Simulation summary

With r2SCAN with HSE06 band edges, we obtain for the Ag vacancy in silver(I) orthoborate (Ag3BO3) (space group R-3c) (remark: further charges may be stable) an unpaired electron number in the q = 0 state of 1 and an unpaired electron number in the q = -1 state of 0.00.

With DFT-r2SCAN, we obtain for Ti3C2Sb (space group P6_3/mmc) a magnetic moment per atom of 0.00 μ_B/atom.

With r2SCAN with HSE06 band edges, we obtain for Li on the Zn site in YZnPO (space group R-3m) (in the growth that favours it most) a defect formation energy of the 0 charge state for EF at the valence band edge of 0.72 eV and a defect formation energy of the -1 charge state for EF at the valence band edge of 0.75 eV.

Calculations on an AlNi/amorphous HfO2 stack with DFT-r2SCAN (remark: a learned potential made the glass; this method failed a lab check: effective work function on HfO₂) yield an effective work function of 3.797 eV.

Calculations on Ti2ON (space group P-62m) (1 + 1 superlattice) with SevenNet-l3i5 (machine-learned potential) yield a formation enthalpy of -2.04 eV atom⁻¹.

With r2SCAN+rVV10, we obtain for C8H9N3O2 (space group P-1) a CBM effective mass of 9.20 m_0.

Calculations on Cu3CdAs4 (space group I-42m) with r2SCAN+rVV10 yield a formation enthalpy of 0.24 eV atom⁻¹.

Calculations on V2Fe2Co (space group Cmcm) with DFT-r2SCAN yield a plasma energy ħω_p of 3.73 eV, a root mean square (RMS) electron velocity on the Fermi surface of 2.69 ×10⁵ m/s, a resistivity–mean free path product (ρλ) of 10.3 ×10⁻¹⁶ Ω m², an ωp,min of 3.16 eV, a maximum plasma energy ħω_p of 4.18 eV and a ρλ product along the best axis of 8.33 ×10⁻¹⁶ Ω m².

Calculations on the (001) surface of Mn3Co (space group Immm) (MnCo termination above 2 Mn) with DFT-r2SCAN yield a work function of 4.32 eV.

Calculations on Sc3Ti5N8 (space group R-3m) with DFT-r2SCAN yield a first-neighbor distance r(Ti–N) of 2.12 Å and a first-neighbor distance r(Sc–N) of 2.20 Å.

With DFT-r2SCAN, we obtain for the (021) surface of LaIr2InN (space group Cmcm) an E_surf of 1.21 J/m^2.

With r2SCAN+rVV10, we obtain for La8SnBi4Te3 (space group R-3m) a Sn 5p-band center vs. EF (occupied states) of -1.32 eV, a Bi 6s PDOS per atom integrated over occupied states of 1.6, a Bi 6s-band center vs. EF (occupied states) of -10.74 eV, a Bi 6p PDOS per atom integrated over occupied states of 3.7, a Bi 6p-band center vs. EF (occupied states) of -2.21 eV and a Te 5s PDOS per atom integrated over occupied states of 1.6.